With PET-OMat-S (machine-learned potential), we obtain for monoclinic Ti3HfSi3Ge (Pm) a cell volume of 126.7 Å³ and a number of formula units Z of 1.
Calculations on ZnBeTe2 (I-42d) with r²SCAN+rVV10 yield a volume of the conventional unit cell (16 atoms) of 401.3 Å³.
Calculations on orthorhombic AlInN2 (Pmc21) with PET-OMat-S (machine-learned potential) yield a conventional cell volume of 104.7 Å³, a number of atoms in the cell of 8 and a volume per atom of 13.09 Å³.
With PET-MAD-S 1.6 (machine-learned potential), we obtain for PbSi2Ge2 (Cm) a cell volume V of 497.4 Å³ and a number of atoms in the cell of 20.